SrCaZnSbP in Cmc2<sub>1</sub>, temperature: 600 K
functional: r2SCAN+rVV10
cubic forces at classical thermal displacements percent of harmonic: 27
four phonon percent of heat carrying phonons scattering: 16
tunnelling percent of conductivity: 17

CaHI in P4/nmm, at 300 K
functional: r2SCAN+rVV10
cubic forces at classical thermal displacements percent of harmonic: 20
four phonon percent of heat carrying phonons scattering: 7
tunnelling percent of conductivity: 2